- NbCr4Mo5 (P4/mmm): DFT-PBEsol unit-cell volume (10 atoms) 139.1 Å³, volume per atom 13.91 Å³
- trigonal CsLiTeI6 (P312): r²SCAN+rVV10 unit-cell volume 423.7 Å³, number of atoms in the cell 9, volume per atom 47.08 Å³
- cubic MnCo3 (Pm-3m): OFR2 (remark: doubtful) unit-cell volume 42.67 Å³, number of formula units Z 1
- rhombohedral Al5P3Bi2 (R3m): PET-OMat-S (machine-learned potential) unit-cell volume (hexagonal axes) 756.9 Å³, number of formula units Z 3
- chalcopyrite ZnGeSb2: DFT-r2SCAN unit-cell volume (16 atoms) 455.4 Å³, volume per atom 28.46 Å³
- HfZrO4 (R-3m): DFT-PBEsol unit-cell volume (hexagonal axes, 18 atoms) 192.4 Å³
- orthorhombic Ti2TaP (Cmcm): MACE-MPA-0 (machine-learned potential) unit-cell volume (Z = 4) 246.6 Å³, volume per atom 15.41 Å³
- rhombohedral MgPt(BO3)2 (R-3): DFT-r2SCAN unit-cell volume (hexagonal axes) 276.6 Å³, number of formula units Z 3